Cs2CdSnBr5Cl (Amm2)
functional: DFT-PBEsol
unit-cell volume (Z = 2): 697.7 Å³

Ba2 O6 Ti1 Zr1 (P4/mmm)
functional: DFT-PBEsol
unit-cell volume: 135.6 Å³
number of atoms in the cell: 10
volume per atom: 13.56 Å³

BaB2N2F2 (P-3)
functional: r²SCAN+rVV10
unit-cell volume: 284.8 Å³
number of formula units Z: 3

PVO4 (I41/a)
functional: PET-OMAD-S (machine-learned potential)
unit-cell volume (Z = 4): 208.1 Å³

Al16 Hf6 Rh7 (Fm3̄m)
functional: DFT-r2SCAN
unit-cell volume (Z = 4): 1824 Å³

Ir2In3 (P-3m1)
functional: MACE-MPA-0 (machine-learned potential)
unit-cell volume: 100.2 Å³
number of formula units Z: 1

Si (silicon)
functional: DFT (LDA)
unit-cell volume (8 atoms): 158.0 Å³

B1 Be1 Ir1 (P6₃mc)
functional: DFT-r2SCAN
unit-cell volume: 59.76 Å³
number of atoms in the cell: 6
volume per atom: 9.960 Å³

Lu3Pd2Ga9 (Immm)
functional: DFT-r2SCAN
unit-cell volume (Z = 2): 485.8 Å³

Ga2Te5 (I4/m)
functional: r²SCAN+D3(BJ)
unit-cell volume: 435.2 Å³
number of formula units Z: 2

B2 Cl1 La1 O4 (P1̄)
functional: DFT-r2SCAN
unit-cell volume: 217.1 Å³
number of formula units Z: 2

Ba2 Ca1 P2 (P2₁/c)
functional: r²SCAN+rVV10
unit-cell volume: 661.4 Å³
number of formula units Z: 4

As6 Ta1 W5 (Amm2)
functional: DFT-PBEsol
unit-cell volume (Z = 2): 378.9 Å³

Ge3W2O12 (R-3c)
functional: DFT-r2SCAN
unit-cell volume (hexagonal axes, 102 atoms): 1600 Å³

Hf1 Nb2 (Fd3̄m)
functional: DFT-PBEsol
unit-cell volume: 461.0 Å³
number of formula units Z: 8

Cd1 N2 Rb1 Y1 (P222)
functional: PET-OMAD-S (machine-learned potential)
unit-cell volume (10 atoms): 239.9 Å³

Li1 Na3 O8 W2 (R3̄m)
functional: DFT-HSE06
unit-cell volume (hexagonal axes): 547.3 Å³
number of atoms in the cell: 42

C4 Er1 Sc1 (Pmmm)
functional: PET-OMat-S (machine-learned potential)
unit-cell volume (Z = 1): 59.57 Å³

Mg7 Si4 Zn1 (P4̄3m)
functional: DFT-HSE06
unit-cell volume: 248.1 Å³
number of formula units Z: 1

Hg2SnGeP4 (I-4)
functional: CAM-B3LYP+SOC
unit-cell volume: 381.1 Å³
number of formula units Z: 2

UCo2Ni2In (Pm)
functional: SevenNet-0 (machine-learned potential)
unit-cell volume (12 atoms): 169.2 Å³
volume per atom: 14.10 Å³

Mo3 W5 (Cmmm)
functional: DFT-r2SCAN
unit-cell volume: 252.8 Å³
number of formula units Z: 2

Cl4 Mg1 Sr1 (R3̄m)
functional: DFT-PBE
unit-cell volume (hexagonal axes): 455.7 Å³
number of formula units Z: 3

Fe2 Ru1 V1 (P4/mmm)
functional: PET-OMat-S (machine-learned potential)
unit-cell volume (Z = 1): 48.97 Å³

Pt2 S3 Se3 Sn1 (P3m1)
functional: r²SCAN+D3(BJ)
unit-cell volume (Z = 1): 191.4 Å³
volume per atom: 21.27 Å³

Al1 As6 Ga1 In6 P2 (I4/mmm)
functional: DFT-PBEsol
unit-cell volume: 674.5 Å³
number of formula units Z: 2
volume per atom: 21.08 Å³

Nb1 Pt2 (Immm)
functional: DFT-r2SCAN
unit-cell volume: 94.92 Å³
number of formula units Z: 2

TiC (titanium carbide) (P6₃mc)
functional: DFT-PBE
unit-cell volume: 95.59 Å³
number of formula units Z: 4

Na₂S (sodium sulphide) (P6₃/mmc)
functional: MACE-MPA-0+D3(BJ) (machine-learned potential)
unit-cell volume (Z = 2): 116.1 Å³
volume per atom: 19.36 Å³

Li3TaMo2Os2Ir4 (P-3m1)
functional: r²SCAN+rVV10
unit-cell volume: 165.5 Å³
number of atoms in the cell: 12

CsInTe2 (I-4m2)
functional: PET-OMat-S (machine-learned potential)
unit-cell volume: 335.8 Å³
number of atoms in the cell: 8

Cd1 Hg1 Mg2 Te6 Zn2 (P2)
functional: DFT-PBEsol
unit-cell volume: 339.3 Å³
number of formula units Z: 1